alpha-ZrSb2, (100) face, terminated by Sb over Zr | DFT (r2SCAN) | work function 4.25 eV
SrCa2Te3 (space group Immm), Ca vacancy | r2SCAN+rVV10 with HSE06 band edges | unpaired electrons (charge -1) 1 | unpaired electrons (charge -2) 0.00
Ca3Cu7Si4 (space group C2/m, monoclinic) | DFT (r2SCAN) | states at the Fermi level per eV per atom of its element (Ca 3d) 0.32 | states at the Fermi level per eV per atom of its element (Cu 3d) 0.085 | states at the Fermi level per eV per atom of its element (Si 3p) 0.37
SrPt3P (space group C2/m, monoclinic), neutral Ar_i center, 30-atom supercell, elemental reference states | DFT (r2SCAN) | formation energy 4.86 eV
monoclinic AlNbO4 (space group C2/m), +1.5% uniaxial strain along [010] | hybrid DFT (HSE06) | calculated smallest direct gap 5.424 eV | energy relative to the unstrained cell 2.309 meV/atom | uniaxial stress, positive in tension 4.215 GPa
Ba2CuAuO4 (space group P4/mmm, tetragonal) | DFT (r2SCAN) | rms displacement along one axis at 298 K (Ba) 0.082 Å | rms displacement along one axis at 298 K (Cu) 0.076 Å | rms displacement along one axis at 298 K (Au) 0.101 Å | rms displacement along one axis at 298 K (O) 0.105 Å
Cs3Bi7 (space group P2_12_12_1, orthorhombic) | r2SCAN+rVV10 | density 6.92 g/cm³ | cohesive energy 2.30 eV/atom
Li2AuInCl6 (space group R3, rhombohedral) | hybrid DFT (HSE06) | calculated smallest direct gap 3.369 eV
Rb3NiO3 (space group C2/m, monoclinic) | r2SCAN+U | mean electron effective mass 40.00 m_e
chalcopyrite CuAlTe2(001)/tetragonal SrTiN2(001) interface | r2SCAN+rVV10 | shortest distance across 2.39 Å
CuMnTe4 (space group P2/m, monoclinic), (001) face, terminated by a half-occupied layer of Cu over Te | r2SCAN+rVV10 | outer atoms move out from slab middle (Cu) -2.09 Å
Y3CoTe (space group P2_1/m, monoclinic) | r2SCAN+rVV10 | volume 26.0 Å³/atom
C10H10BrNO3S (space group P-1, triclinic) | r2SCAN+rVV10 | nearest neighbours (C–H) 1.08 Å | nearest neighbours (C–O) 1.22 Å | nearest neighbours (C–C) 1.38 Å | nearest neighbours (C–N) 1.40 Å | nearest neighbours (O–S) 1.44 Å | nearest neighbours (C–Br) 1.90 Å
ZrHI3 (space group Ima2) | r2SCAN+rVV10 | electrons per atom (filled shells, Zr 4d) 2.8 | electrons per atom (filled shells, H 1s) 1.1 | band centre from the valence band top (filled shells, H 1s) -3.52 eV | electrons per atom (filled shells, I 5p) 5.2 | band centre from the valence band top (filled shells, I 5p) -1.63 eV
cubic Y2O3(110)/cubic antiperovskite K3AuO(110) interface | r2SCAN+rVV10 | work of separation 1.10 J/m² | shortest distance across 2.17 Å | interface dipole 2.59 eV
Ba3V2O8 (space group R-3m), electrons | r2SCAN+SOC | Seebeck coefficient at 900 K (doping 1e+18 per cm³) -804 μV/K | Seebeck coefficient at 900 K (doping 1e+19 per cm³) -606 μV/K | Seebeck coefficient at 900 K (doping 1e+20 per cm³) -407 μV/K | Seebeck coefficient at 900 K (doping 1e+21 per cm³) -210 μV/K